Simulation summary

When Cu₂SbTe (P6̄m2) is calculated with MACE-MPA-0 (machine-learned potential), the C44 is 15.02 GPa, the ν (Hill average) is 0.397, the polycrystalline P-wave velocity is 3.389 km/s, the transverse acoustic velocity vT in polycrystalline form is 1.399 km/s and the Debye temperature derived from elastic moduli is 172.0 K.

When HfV2MoO6 (R3) is calculated with PET-OMat-S (machine-learned potential), the C44 is 81.15 GPa, the ν (Hill average) is 0.320, the polycrystalline P-wave velocity is 6.320 km/s, the transverse acoustic velocity vT in polycrystalline form is 3.249 km/s and the Debye temperature derived from elastic moduli is 474.4 K.

When LaZnRhGe₂ (I4̄m2) is calculated with PET-OMat-S (machine-learned potential), the C44 is 49.90 GPa, the ν (Hill average) is 0.306, the polycrystalline P-wave velocity is 4.437 km/s, the transverse acoustic velocity vT in polycrystalline form is 2.344 km/s and the Debye temperature derived from elastic moduli is 291.0 K.

We ran SevenNet-0 (machine-learned potential) on MgNiPtIn (P4/mmm) and found that its C44 is 45.26 GPa, its ν (Hill average) is 0.392, its polycrystalline P-wave velocity is 4.005 km/s, its transverse acoustic velocity vT in polycrystalline form is 1.686 km/s and its Debye temperature derived from elastic moduli is 226.4 K.